First-principles data

B2 PdIn by r²SCAN => cell volume 35.02 Å³, number of atoms in the cell 2
Co2AlSi (Fm-3m) by LDA => conventional cell volume 168.1 Å³, number of formula units Z 4
double perovskite calcium magnesium tungstate by PBEsol => unit cell volume (Z = 2) 230.4 Å³, volume per atom 11.52 Å³
K2Fe2Si2O7(O2) (P-1) by r²SCAN => unit cell volume 232.9 Å³, number of atoms in the cell 15, volume per atom 15.53 Å³